First-principles data

crystal	space group	method	result
Ni6ZnIn intermetallic	P4/mmm, no. 123	r²SCAN	Zn-site V_zz -0.80 ×10²¹ V/m²; asymmetry parameter η of the Zn EFG tensor 0.00; unsigned quadrupole coupling constant (QCC) of Zn 2.35 MHz; highest NQR transition frequency for Zn 0.706 MHz; In-site V_zz 2.53 ×10²¹ V/m²; asymmetry parameter η of the In EFG tensor 0.00
scandium iron phosphide ScFe2P2	I4/mmm, no. 139	r²SCAN	P-site V_zz 4.41 ×10²¹ V/m²; asymmetry parameter η of the P EFG tensor 0.00
Ba5AuP2O	Cmc21	r2SCAN+rVV10	O-site V_zz -2.96 ×10²¹ V/m²; asymmetry parameter η of the O EFG tensor 0.16; unsigned quadrupole coupling constant (QCC) of O 1.84 MHz; highest NQR transition frequency for O 0.548 MHz
F2O12Sr3Ta4	R-3m, no. 166	r²SCAN	Sr-site V_zz -8.74 ×10²¹ V/m²; asymmetry parameter η of the Sr EFG tensor 0.32; unsigned quadrupole coupling constant (QCC) of Sr 64.4 MHz; highest NQR transition frequency for Sr 10.6 MHz; F-site V_zz -0.20 ×10²¹ V/m²; asymmetry parameter η of the F EFG tensor 0.00
In2O(TeO3)2	C2/c	r²SCAN	In-site V_zz 8.94 ×10²¹ V/m²; asymmetry parameter η of the In EFG tensor 0.26; unsigned quadrupole coupling constant (QCC) of In 167 MHz; highest NQR transition frequency for In 27.7 MHz; Te-site V_zz -48.2 ×10²¹ V/m²; asymmetry parameter η of the Te EFG tensor 0.19
ScZn2Ga	Cmcm	r²SCAN	Ga-site V_zz -2.83 ×10²¹ V/m²; asymmetry parameter η of the Ga EFG tensor 0.76; unsigned quadrupole coupling constant (QCC) of Ga 11.7 MHz; highest NQR transition frequency for Ga 6.39 MHz
C16H28N10O10Zn	P-1, no. 2	r2SCAN+rVV10	Zn-site V_zz -3.67 ×10²¹ V/m²; asymmetry parameter η of the Zn EFG tensor 0.43; unsigned quadrupole coupling constant (QCC) of Zn 10.8 MHz; highest NQR transition frequency for Zn 3.14 MHz
Fe2Se3S	Pm	r²SCAN	S-site V_zz 12.9 ×10²¹ V/m²; asymmetry parameter η of the S EFG tensor 0.27; unsigned quadrupole coupling constant (QCC) of S 21.6 MHz; highest NQR transition frequency for S 10.9 MHz
RbK2Au3Sb2	R-3m	r2SCAN+rVV10	Rb-site V_zz -1.37 ×10²¹ V/m²; asymmetry parameter η of the Rb EFG tensor 0.00; unsigned quadrupole coupling constant (QCC) of Rb 4.41 MHz; highest NQR transition frequency for Rb 2.20 MHz; K-site V_zz 1.51 ×10²¹ V/m²; asymmetry parameter η of the K EFG tensor 0.00
NdPS	Pnma, no. 62	r²SCAN	P-site V_zz -11.1 ×10²¹ V/m²; asymmetry parameter η of the P EFG tensor 0.66
Ni2O5Zn	Pmmn, no. 59	r2SCAN+U+rVV10	Zn-site V_zz 12.2 ×10²¹ V/m²; asymmetry parameter η of the Zn EFG tensor 0.80; unsigned quadrupole coupling constant (QCC) of Zn 35.9 MHz; highest NQR transition frequency for Zn 9.83 MHz; Ni-site V_zz 3.77 ×10²¹ V/m²; asymmetry parameter η of the Ni EFG tensor 0.36
yttrium cobalt aluminum germanide Y3CoAl3Ge2	P-62m, no. 189	r²SCAN	Y-site V_zz 1.68 ×10²¹ V/m²; asymmetry parameter η of the Y EFG tensor 0.62; Co-site V_zz 4.26 ×10²¹ V/m²; asymmetry parameter η of the Co EFG tensor 0.00; unsigned quadrupole coupling constant (QCC) of Co 43.3 MHz; highest NQR transition frequency for Co 9.28 MHz
lanthanum palladium tin arsenide LaPd2SnAs	P4/nmm, no. 129	r²SCAN	La-site V_zz -3.34 ×10²¹ V/m²; asymmetry parameter η of the La EFG tensor 0.00; unsigned quadrupole coupling constant (QCC) of La 16.6 MHz; highest NQR transition frequency for La 3.56 MHz; Sn-site V_zz 1.71 ×10²¹ V/m²; asymmetry parameter η of the Sn EFG tensor 0.00
AsCu2LaN	Cmcm, no. 63	r²SCAN	N-site V_zz 5.08 ×10²¹ V/m²; asymmetry parameter η of the N EFG tensor 0.28; unsigned quadrupole coupling constant (QCC) of N 2.51 MHz; highest NQR transition frequency for N 2.06 MHz
palladium boride Pd4B	C2/c, no. 15	r²SCAN	B-site V_zz 0.10 ×10²¹ V/m²; asymmetry parameter η of the B EFG tensor 0.76; unsigned quadrupole coupling constant (QCC) of B 0.101 MHz; highest NQR transition frequency for B 0.055 MHz
marcasite-type iron diselenide	Pnnm, no. 58	r²SCAN	Fe-site V_zz -2.68 ×10²¹ V/m²; asymmetry parameter η of the Fe EFG tensor 0.84; Se-site V_zz 29.4 ×10²¹ V/m²; asymmetry parameter η of the Se EFG tensor 0.29
Zr2Au3Al intermetallic	Fmmm, no. 69	r²SCAN	Al-site V_zz 3.15 ×10²¹ V/m²; asymmetry parameter η of the Al EFG tensor 0.21; unsigned quadrupole coupling constant (QCC) of Al 11.2 MHz; highest NQR transition frequency for Al 3.32 MHz
TaPd6Cu	P4/mmm	r²SCAN	Ta-site V_zz -4.36 ×10²¹ V/m²; asymmetry parameter η of the Ta EFG tensor 0.00; unsigned quadrupole coupling constant (QCC) of Ta 334 MHz; highest NQR transition frequency for Ta 71.5 MHz; Cu-site V_zz 0.48 ×10²¹ V/m²; asymmetry parameter η of the Cu EFG tensor 0.00
CoO9P3	Pccn, no. 56	r2SCAN+U	Co-site V_zz 16.3 ×10²¹ V/m²; asymmetry parameter η of the Co EFG tensor 0.17; unsigned quadrupole coupling constant (QCC) of Co 166 MHz; highest NQR transition frequency for Co 35.4 MHz
magnesium zirconium sulfide MgZrS3	P21/m, no. 11	r²SCAN	Mg-site V_zz -0.33 ×10²¹ V/m²; asymmetry parameter η of the Mg EFG tensor 0.69; unsigned quadrupole coupling constant (QCC) of Mg 1.57 MHz; highest NQR transition frequency for Mg 0.438 MHz; Zr-site V_zz -2.82 ×10²¹ V/m²; asymmetry parameter η of the Zr EFG tensor 0.16
NbS2Se2Tl3	Fmm2, no. 42	r2SCAN+rVV10	Nb-site V_zz -0.35 ×10²¹ V/m²; asymmetry parameter η of the Nb EFG tensor 0.36; unsigned quadrupole coupling constant (QCC) of Nb 2.73 MHz; highest NQR transition frequency for Nb 0.450 MHz; Se-site V_zz -3.91 ×10²¹ V/m²; asymmetry parameter η of the Se EFG tensor 0.34
SrNbSi2O7	C2	r²SCAN	Sr-site V_zz 10.3 ×10²¹ V/m²; asymmetry parameter η of the Sr EFG tensor 0.84; unsigned quadrupole coupling constant (QCC) of Sr 76.0 MHz; highest NQR transition frequency for Sr 11.9 MHz; Nb-site V_zz 4.93 ×10²¹ V/m²; asymmetry parameter η of the Nb EFG tensor 0.07
FSbSe	P3m1, no. 156	r2SCAN+rVV10	Sb-site V_zz -14.8 ×10²¹ V/m²; asymmetry parameter η of the Sb EFG tensor 0.00; unsigned quadrupole coupling constant (QCC) of Sb 195 MHz; highest NQR transition frequency for Sb 58.5 MHz; Se-site V_zz -9.80 ×10²¹ V/m²; asymmetry parameter η of the Se EFG tensor 0.00
CaCu3O(PO4)3	P21/m	r²SCAN	Ca-site V_zz -3.59 ×10²¹ V/m²; asymmetry parameter η of the Ca EFG tensor 0.17; unsigned quadrupole coupling constant (QCC) of Ca 3.54 MHz; highest NQR transition frequency for Ca 0.756 MHz